Calculated properties

Calculations on the point defect Cu(Pd) in antiperovskite Co3PdN (1 in 8) with DFT-r2SCAN yield a unit-cell edge length a of 3.782 Å, a mean distance between the dopant and its 12 nearest neighbours of 2.642 Å and a ΔV_atom/V_atom of -0.623 %.